Calculated properties

MoCo$_{2}$Zn (P4/mmm) / r2SCAN / V/N: 12.6 A^3/atom